Calculated properties

At the r2SCAN+rVV10 level, KGaCl$_{4}$ (Pnna) shows a normalized first moment of the occupied Cl 3p projected density of states about the VBM of -1.16 eV.
At the r2SCAN and r2SCAN+rVV10 level, KAuS (Cmcm) shows a high-frequency relative permittivity of 4.55, an ionic dielectric constant of 3.66, an optical index n of 2.13, a birefringence magnitude of 0.530, a reflectance in the transparent region below the gap of 0.131 and an α$_{el}$ of 10.2 Å³ per formula unit.
At the DFT-r2SCAN level, Ti$_{2}$Co$_{3}$Ge$_{2}$ (R3m) shows a formation enthalpy of -0.52 eV per atom.
According to r2SCAN+rVV10, RbTmZrSe$_{4}$ (P$\bar{1}$) has a crystallographic density D$_{x}$ of 4.97 g/cm^3 and a formation energy ΔE$_{cp}$ relative to the most competing phases of -12 meV/atom.
According to r2SCAN+rVV10 with HSE06 band edges, O on N's site in C11H10Cu2I2N2S (P-1) (site 2i at 0.13 0.42 0.38) (remark: further charges may be stable) has a (0/1−) thermodynamic transition level above the valence band edge of 2.70 eV and a (0/1−) thermodynamic transition level below the conduction band edge of 0.08 eV.
According to DFT-r2SCAN, CaRh$_{3}$Sn$_{2}$ (P6/mmm) has an average Bader charge of Ca of 1.47 e, an average Bader charge of Rh of -0.76 e and an average Bader charge of Sn of 0.40 e.
According to DFT-HSE06, VF$_{4}$ (P2$_{1}$/c) has a theoretical direct gap E$_{g}$^dir of 4.04 eV.
At the DFT-r2SCAN level, Hf$_{4}$CuZn (P4/mmm) shows an ε$_{1}$ at 633 nm of 5.2 and an imaginary relative permittivity (2nk) at 633 nm of 19.
According to DFT-r2SCAN, Hf2NiRu (P4/mmm) has a magnitude of the Ni spin magnetic moment with spin-orbit coupling of 0.50 Bohr magnetons.
At the DFT-r2SCAN level, Sr$_{2}$CaPuO$_{6}$ (P2$_{1}$/c) shows a hole effective mass along the b axis of 3.6 m_e, a m$_{h}$* (19° from c*) of 5.2 m_e and a m* of holes at 19° from the a-axis of 20 m_e.
According to r2SCAN+U, SrMgV(PO4)2 (P-1) has a bulk modulus K of 81 GPa.
According to vdW-DF3-opt1, CsNaS (P$\bar{6}$m2) has a harmonic mean of the directional hole effective masses of 0.727 m_e, a Hill shear modulus of 11.02 GPa, a polycrystalline Young's modulus (Hill) of 28.33 GPa, a C$_{11}$ of 45.83 GPa and a C$_{12}$ of 23.62 GPa.
At the r2SCAN+rVV10 level, TlIn2UTe4 (P2/m, monoclinic) shows a shortest In–Te distance of 3.02 Å, a shortest U–Te distance of 3.10 Å and a shortest Tl–Te distance of 3.40 Å.
According to DFT-r2SCAN, La$_{3}$YSn$_{12}$ (P4/mmm) has an elastic stiffness C11 of 81.0 GPa, an elastic stiffness C12 of 49.6 GPa, an elastic stiffness C13 of 49.8 GPa, an elastic stiffness C33 of 81.7 GPa, an elastic stiffness C44 of 34.8 GPa and an elastic stiffness C66 of 33.6 GPa.
At the DFT-HSE06 level, the complex formed by silicon substituting for zinc and the oxygen vacancy in B4 ZnO shows a total magnetic moment in charge state +2 of 0 Bohr magnetons.
According to LAK, Mg$_{2}$ZnCu$_{3}$ (R$\bar{3}$m) has a volume of 15.1 Å³/atom.
According to DFT-r2SCAN, C15 PuCo$_{2}$ (Fd$\bar{3}$m) has a net magnetic moment μ of 1.00 μB per atom.
At the r2SCAN+rVV10 level, Y$_{8}$Ge$_{3}$SbTe$_{4}$ (R$\bar{3}$m) shows a reflectance at 450 nm of 33 %, a reflectance at 550 nm of 37 %, a reflectance at 633 nm of 39 % and a reflectance at 650 nm of 39 %.
According to DFT-r2SCAN, Na$_{2}$Pb(BO$_{3}$)$_{2}$ (R$\bar{3}$) has an electric field gradient (EFG) V$_{zz}$ at sodium nuclei of -0.089 ×10²¹ V/m², an asymmetry parameter η of the Na EFG tensor of 0.00, a size of the Na NMR quadrupolar coupling C$_{Q}$ of 0.223 MHz, a frequency of the uppermost Na NQR line of 0.111 MHz, an electric field gradient (EFG) V$_{zz}$ at lead nuclei of -5.31 ×10²¹ V/m² and an asymmetry parameter η of the Pb EFG tensor of 0.00.
According to r2SCAN+U, LiTl$_{3}$Mn$_{2}$Cl$_{9}$ (P$\bar{3}$m1) has a magnetic moment at the Mn site of 4.19 Bohr magnetons.
According to DFT-r2SCAN, YSc$_{2}$Hf (R3m) has a shortest Sc–Hf distance of 3.14 Å and an Y–Y nearest-neighbor distance of 3.34 Å.
At the DFT-HSE06 level, Cu$_{3}$Fe$_{2}$(SeO$_{3}$)$_{6}$ (P2$_{1}$/c) shows a theoretical energy band gap of 3.36 eV.
At the DFT-r2SCAN level, the 237Np Mössbauer spectrum of NpNi2 (Fd-3m) shows a Np Mössbauer isomer shift with respect to NpAl$_{2}$ of -19 mm/s.
According to r2SCAN+rVV10, the (10-10) surface of Cu6I5Br (P3m1) has a γ$_{surf}$ of 0.22 J/m^2.
According to DFT-PBEsol, TiZrB4 (P6/mmm) (remark: without LO-TO splitting) has a highest Γ-point phonon frequency of 849 cm⁻¹.
At the r2SCAN+rVV10 level, the (100) surface of CrSbSe3 (Pnma) (ending in Sb over Se, Se, Cr and 2 Se) shows a m$_{loc}$ of the uppermost Cr sites of 2.92 Bohr magnetons.
According to DFT-r2SCAN, TaO(PO$_{4}$) (Pnma) has a bulk modulus B of 162 GPa.
At the DFT-PBEsol level, Co$_{3}$Si (Pm$\bar{3}$m) (under biaxial strain of +0.75% in the (111) plane) shows a net magnetic moment μ of 0.29 μB per atom.
At the r2SCAN+rVV10 with dielectric-dependent hybrid r2SCAN band edges level, ZnTe(100) [F$\bar{4}$3m]/ZnSnSb$_{2}$(100) [I$\bar{4}$2d], fit 3 (remark: not checked against measurements) shows a valence-band edge of ZnTe above that of ZnSnSb$_{2}$ of -0.65 eV and a conduction-band edge of ZnTe above that of ZnSnSb$_{2}$ of 1.33 eV.
At the r2SCAN+rVV10 level, K$_{2}$HgNpS$_{4}$ (P2/m) shows a magnitude of the Np spin magnetic moment with spin-orbit coupling of 2.80 Bohr magnetons and a total spin moment (SOC included) of 2.87 μB per formula unit.
At the r2SCAN+U+rVV10 level, Cu$_{3}$BrCl$_{3}$ (P6$_{3}$/m) shows a formation enthalpy of -0.62 eV per atom.
According to DFT-r2SCAN, Sr2AlNbO6 (Fm-3m) has a bulk modulus K of 184 GPa.